Compound & Space group & System & Functional & Remark & Result \\
\hline
ferric orthophosphate & Cmcm, no. 63 & - & r²SCAN+U & - & elastic stiffness constant C11 308 GPa; elastic stiffness constant C12 88.2 GPa; elastic stiffness constant C13 76.3 GPa; elastic stiffness constant C22 175 GPa; elastic stiffness constant C23 46.8 GPa; elastic stiffness constant C33 158 GPa \\
Gd3AlCrS7 & P1, no. 1 & - & HSE06 & - & theoretical smallest direct gap 1.93 eV \\
LaTiBiO6 & P312, no. 149 & in the unit cell of LaZrBiO6 & HSE06+BSE & doubtful & binding energy of the lowest Q = 0 exciton 0.633 eV; EX (lowest bright state) 2.762 eV; refractive index n at 589 nm with electron-hole interaction 2.462 \\
(20-21) PbGe2O6 surface & P321, no. 150 & - & r2SCAN & may be polar & E_surf 1.31 J/m² \\